DFT results

Within r2SCAN+rVV10, anti-Ruddlesden-Popper Ba4Sb2O is found to have an E above hull of 0.0 meV per atom, a cohesive energy of the solid of 4.29 eV per atom, a mass density of 5.35 g/cc and an energy of formation including the spin-orbit interaction of -1.811 eV per atom.